First-principles data

RbSr(CO3)F (P-6m2); hybrid DFT (HSE06); theoretical lowest direct bandgap 5.96 eV